Calculated properties

Task: estimate the r²SCAN with HSE06 band edges result for Zn-site Eu (Eu_{Zn}) in beta-Zn2P2O7 (in the growth environment that most promotes this defect).
Answer: formation energy in the +1 charge state with the Fermi level at the valence band maximum -1.79 eV, formation energy in the 0 charge state with the Fermi level at the valence band maximum 1.56 eV and formation energy in the -1 charge state with the Fermi level at the valence band maximum 7.68 eV

Q: What does DFT (r2SCAN) give for MgAgAuIn (space group F-43m)?
A: The absorption cross section per particle volume (C_abs/V) for a small sphere immersed in water, 400 to 700 nm is 8.9 μm²/μm³ and the absorption cross section per particle volume (C_abs/V) for a small sphere immersed in water, 700 to 1350 nm is 4.7 μm²/μm³.

Q: What does r²SCAN with HSE06 band edges give for V on Cu's site in SrCuSF (space group P4/nmm) (remark: further charges may be stable)?
A: The unpaired electron number in the q = +2 state is 2, the unpaired electron number in the q = +1 state is 3, the unpaired electron number in the q = 0 state is 4 and the unpaired electron number in the q = -1 state is 5.

Q: What does r²SCAN+rVV10 give for Tl4PbI6 (space group Pbam, orthorhombic)?
A: The energy above the ground-state hull is 0.0 meV/atom, the atomisation energy per atom is 2.67 eV atom⁻¹, the density ρ is 6.94 g/cm³ and the ΔE_f with SOC is -0.651 eV atom⁻¹.
As measured, it has a density of 6.7 g/cm³ (measured density).

Task: estimate the r²SCAN + SOC result for Y2Sc4Te9 (space group P-3c1, trigonal).
Answer: valence-band spin splitting 0.00 meV, valence-band spin-splitting constant 0.00 eV Å, SOC-induced conduction-band spin splitting 0.00 meV and CB spin-splitting coefficient α 0.00 eV Å

Q: What does MACE-MPA-0 (machine-learned potential) give for α-Ga2O3?
A: The heat of formation is -2.0 eV atom⁻¹.
Experimentally, Ga2O3 (β, monoclinic, C2/m) has a formation enthalpy of -1089.1 kJ/mol.

Task: estimate the DFT (r2SCAN) result for Zr3IrAu2Zn3 (space group P-62m).
Answer: nearest-neighbour Ir–Zn distance 2.67 Å, nearest-neighbour Au–Zn distance 2.71 Å and nearest-neighbour Zr–Ir distance 2.76 Å

Q: What does HSE06+BSE give for SrSnN2O8 (space group C2/m, monoclinic)?
A: The E_b (lowest direct exciton) is 1.045 eV and the real part of the complex refractive index at 589 nm with excitonic effects is 1.861.

Task: estimate the DFT (r2SCAN) result for ZnGa2SnN4 (space group I-4, tetragonal).
Answer: volume per atom 12 Å³ per atom

Q: What does DFT (r2SCAN) give for VPt9In2 (space group P4/mmm, tetragonal)?
A: The Pt–Pt nearest-neighbor distance is 2.72 Å, the nearest-neighbour V–Pt distance is 2.72 Å and the nearest-neighbour Pt–In distance is 2.81 Å.

Task: estimate the DFT (r2SCAN) result for the (01-12) face of MgBeBN (space group P-3m1, trigonal).
Answer: vacuum work function 2.6 eV

Task: estimate the PET-OMAD-S (machine-learned potential) result for In5GaAs2Sb4 (space group C2, monoclinic) ((001) plane strained biaxially by +4.5%, remaining dimensions unchanged) (remark: without LO-TO splitting).
Answer: ω_max(Γ) 188 cm-1

Task: estimate the DFT (r2SCAN) result for ScGaSi (space group Cmcm).
Answer: heat of formation -0.5 eV atom⁻¹

Q: What does DFT (r2SCAN) give for a neutral O vacancy in Y4In2O (space group P21/m) (O-rich)?
A: The formation energy of the unrelaxed defect is 6.77 eV and the change in net magnetic moment is -0.2 μ_B.

Task: estimate the r²SCAN+rVV10 result for the (10-12) surface of HfZr2N3 (space group P-3m1).
Answer: surface energy per unit area 1.9 J m⁻²

Task: estimate the DFT (r2SCAN) result for HfNbAu6 (space group C2/m, monoclinic).
Answer: heat of formation -0.2 eV atom⁻¹